Calculated properties

Within r2SCAN+rVV10, the AgMg(110)/rock salt-type ScN(001) interface is found to have an interface spacing of 2.50 Å.

Within r²SCAN, HfZr3Al8 [P3m1] is found to have an absorptive part of the interband relative permittivity at 0.5 eV of 59, an absorptive part of the interband relative permittivity at 0.75 eV of 43, an absorptive part of the interband relative permittivity at 1 eV of 40, an absorptive part of the interband relative permittivity at 1.25 eV of 42, an absorptive part of the interband relative permittivity at 1.5 eV of 29 and an absorptive part of the interband relative permittivity at 2 eV of 24.

Within r²SCAN, the La-Ni-Pt compound La3NiPt [C2/m, no. 12] is found to have a formation energy from the elements of -0.60 eV per atom.

Within HSE06, ordered W0.25Mo0.75Te0.5S1.5 [P-6m2, no. 187] is found to have a calculated band gap including spin-orbit coupling of 0.00 eV.

Within r2SCAN+rVV10, C12H14Fe2N4O4S2 [P-1] is found to have a net magnetic moment μ of 0.00 Bohr magnetons per atom.

A neutral In vacancy in antiperovskite La3InN [Pm-3m] (In-rich) was studied in r2SCAN+rVV10, where its defect formation energy equals 3.96 eV.

Within r²SCAN, the B35 CoSn (0001) surface is found to have a workfunction of 4.57 eV.

a-HfO2 covered by GaSc was studied in r²SCAN (remark: a learned potential made the glass; this method failed a lab check: effective work function on HfO₂), where its effective gate work function φm,eff equals 3.29 eV.

SnTa3S6 (tin tantalum sulfide) [P63/mcm, no. 193] was studied in r²SCAN, where its mean on-site force constant Φii of Sn equals 40 N/m, its mean on-site force constant Φii of Ta equals 306 N/m and its mean on-site force constant Φii of S equals 182 N/m.

Within r2SCAN and HSE06, Ag2Cu3F8 (silver copper fluoride) [C2/m, no. 12] is found to have an electronic dielectric constant of 2.55, an ionic dielectric constant of 4.04, a refractive index n of 1.60, an optical anisotropy Δn of 0.100, a sub-bandgap reflectance of 0.053 and an electronic polarisability of 14.5 Å³ per formula unit.

the Sc-Zr-Ga compound ScZrGa6 [P4/mmm, no. 123] was studied in r²SCAN, where its average Sc Bader charge equals 1.40 e, its average Zr Bader charge equals 1.29 e and its average Ga Bader charge equals -0.45 e.

CaBeB2O5 [C2, no. 5] was studied in G0W0 from r2SCAN, where its calculated minimum direct band gap (G0W0+SOC) equals 9.06 eV and its calculated G₀W₀+SOC gap difference Eg(direct) − Eg(fundamental) equals 0.51 eV.

Within r²SCAN, Y3NiAl3Ge2 (yttrium nickel aluminum germanide) [P-62m, no. 189] is found to have a ρa(300 K) of 42 μΩ cm and a resistivity parallel to c at 300 K of 57 μΩ cm.

Ga2SiSe [I-42d, no. 122] was studied in LDA, where its formation energy from the elements equals -0.21 eV per atom.

Within LDA, the (100) face of Ca-Mg-Bi compound CaMgBi [I4/mmm, no. 139] (9.0 Å film) (remark: doubtful: it includes the strain energy of another functional's geometry) is found to have an E_surf of 0.92 J/m^2.

Within PBEsol, the MgSbSe2I (100) surface [C2/m, no. 12] (6.6 Å film) is found to have a surface electron affinity χ of 4.55 eV.

Within r2SCAN+rVV10, BaLaAuTe2Se [Cmcm, no. 63] is found to have a calculated minimum direct band gap of 1.37 eV and a calculated band gap including spin-orbit coupling of 1.06 eV.

Within r²SCAN, AgMg2GaSe4 [Pmn21] is found to have a bulk modulus K of 52 GPa.

La2Ti2Sn2C (lanthanum titanium tin carbide) [I4/mmm, no. 139] was studied in r²SCAN, where its maximum atomic magnetic moment μ_max equals 0.44 μB, its Js equals 0.14 T, its abs(P(EF)) equals 92 % and its energy change from FM to the most stable non-FM ordering equals 21 meV per magnetic atom.

CsIr3O6 (cesium iridium oxide) [P63/m, no. 176] was studied in r²SCAN, where its modulus of rigidity equals 20 GPa and its modulus of elasticity equals 53 GPa.

Within r²SCAN, CsBiBrF3 [C2/m, no. 12] is found to have an energy offset between the first and second valence bands of 0.04 eV.

BiFeO4 (bismuth iron oxide) [I41md, no. 109] was studied in r2SCAN+U, where its density equals 7.49 g/cc and its E_compound − E_competing phases equals 43 meV/atom.

La4SnSe2S [Imma, no. 74] was studied in r2SCAN+rVV10, where its reflectivity for light of wavelength 450 nm equals 28 %, its reflectivity for light of wavelength 550 nm equals 32 %, its reflectivity for light of wavelength 633 nm equals 33 % and its reflectivity for light of wavelength 650 nm equals 34 %.

NiRhO2 (nickel rhodium oxide) [R-3m, no. 166] was studied in r²SCAN, where its Curie temperature TC equals 626 K, its mean-field transition temperature TMF equals 827 K and its width of the magnon spectrum equals 621 meV.

Within r2SCAN with spin–orbit coupling, holes in Sb2TeSe2 [R3m, no. 160] (remark: The undoped crystal's own electrons and holes change the coefficient by 10 μV/K or more up to 10¹⁹ per cm³ at 600 K and up to 10²⁰ at 900 K, and the second set's often at heavier doping and lower temperature too. Those values hang on the gap, and on giving electrons and holes the same relaxation time. r2SCAN usually makes a gap too narrow. HSE06 gives these bands a gap of 0.32 eV) is found to have a S (600 K, doping 1e+18 cm⁻³) of 133 uV/K, a S (600 K, doping 1e+19 cm⁻³) of 352 uV/K, a S (600 K, doping 1e+20 cm⁻³) of 229 uV/K and a S (600 K, doping 1e+21 cm⁻³) of 84 uV/K.

Ti2Si2O7 [C2/m, no. 12] was studied in HSE06, where its calculated band-gap energy equals 3.16 eV.

Electrons in Hg2CdSe3 [Cc] was studied in r2SCAN with spin–orbit coupling (remark: The undoped crystal's own electrons and holes change the coefficient by 10 μV/K or more up to 10¹⁸ per cm³ at 300 K, up to 10¹⁸ at 600 K and up to 10¹⁹ at 900 K, and the second set's often at heavier doping and lower temperature too. Those values hang on the gap, and on giving electrons and holes the same relaxation time. r2SCAN can close a real gap), where its S (300 K, doping 1e+18 cm⁻³) equals -79 uV/K and its S (300 K, doping 1e+19 cm⁻³) equals -43 uV/K.

Within r²SCAN, lead bromocarbonate (Pb2(CO3)Br2) [P4/mbm, no. 127] (remark: without LO-TO splitting) is found to have a highest optical phonon frequency at Γ of 1501 cm⁻¹.

TeSe2 [C2, no. 5] (at 600 K) was studied in r2SCAN+rVV10, where its a-axis lattice thermal conductivity of a single 100 nm grain equals 0.45 W m⁻¹ K⁻¹, its phonon thermal conductivity in the b direction inside one 100 nm grain equals 0.67 W m⁻¹ K⁻¹ and its lattice contribution to the thermal conductivity along c within one grain of size 100 nm equals 1.5 W m⁻¹ K⁻¹.

Br on Se's site in Ba3InSe4Br [I4/mcm] (in the growth that favours it most) was studied in r2SCAN+rVV10 with HSE06 band edges, where its formation energy at the VBM for charge state +1 equals -0.90 eV and its formation energy at the VBM for charge state -1 equals 3.97 eV.

Ru2As3 (ruthenium arsenide) [C2/m, no. 12] was studied in r²SCAN, where its plasma frequency ωp equals 2.80 eV, its Fermi-surface rms average of vF equals 3.89 ×10⁵ m/s, its bulk resistivity × electron mean free path equals 26.2 ×10⁻¹⁶ Ω m², its lowest plasma frequency ωp equals 2.02 eV, its maximum plasma frequency equals 3.37 eV and its ρλ product along the best axis equals 18.3 ×10⁻¹⁶ Ω m².

Within HSE06, Ag2HgAuF8 [P-1] is found to have a calculated Eg (one spin channel) of 2.91 eV.